Calculated properties

Task: estimate the DFT-HSE06 result for CrTi₂HfC₄ (space group P-1).
Answer: density of states within about 0.4 eV of the Fermi energy 0.177 states/eV per atom, spin polarization ratio near the Fermi energy 45.74 % and maximum local spin moment 2.129 Bohr magnetons

Task: estimate the WC result for Al₄In₂N₃As₃ (space group P3m1) (applied [0001]–[1-100] shear of +3%).
Answer: density of states within about 0.4 eV of the Fermi energy 0.096 states/eV per atom

Q: What does DFT-r2SCAN give for a Li-for-Ni substitution (Li_Ni) in GaZnNi₂Sc₄ (space group R-3m) (1 of 8 replaced)?
A: The density of states within about 0.4 eV of the Fermi energy is 0.624 states/eV per atom.

Q: What does rev-vdW-DF2 give for orthorhombic platinum monosilicide?
A: The density of states within about 0.4 eV of the Fermi energy is 0.241 states/eV per atom.

Q: What does DFT-r2SCAN give for a neutral Ni vacancy (site 3 of 5) in Mn2FePdNi8 (space group Amm2) (24-atom cell)?
A: The density of states within about 0.4 eV of the Fermi energy is 0.615 states/eV per atom, the spin polarization ratio near the Fermi energy is -46.67 %, the total spin moment ms of the cell is 31.73 Bohr magnetons and the maximum local spin moment is 3.818 Bohr magnetons.

Q: What does DFT-HSE06 give for Mo₉TiTa₂ (space group Immm)?
A: The density of states within about 0.4 eV of the Fermi energy is 0.476 states/eV per atom, the maximum zone-centre vibrational frequency of the computational cell is 304.1 cm^-1 and the mixing energy relative to TaMo₃ and TiMo₃ in the Fm-3m structure is -4.503 meV atom⁻¹.

Q: What does DFT-r2SCAN give for TbZn3 (space group Pnma)?
A: The density of states within about 0.4 eV of the Fermi energy is 0.604 states/eV per atom, the spin polarization ratio near the Fermi energy is -38.81 % and the maximum local spin moment is 5.933 Bohr magnetons.

Q: What does DFT-r2SCAN give for a neutral Ir-site vacancy (V_Ir) (5-fold site) in NiIr₃La₂P₄ (space group P-4m2) (40-atom supercell)?
A: The density of states within about 0.4 eV of the Fermi energy is 0.457 states/eV per atom.